DFT results

Formula & Space group & Theory & Result \\
\hline
Ti2TaRh5 intermetallic & Pbam, no. 55 & r2SCAN meta-GGA & avg. Bader charge (Ti) 1.54 e; avg. Bader charge (Ta) 1.48 e; avg. Bader charge (Rh) -0.91 e \\
Sc3CoCu intermetallic & Fmmm, no. 69 & r2SCAN meta-GGA & avg. Bader charge (Sc) 1.34 e; avg. Bader charge (Co) -2.31 e; avg. Bader charge (Cu) -1.71 e \\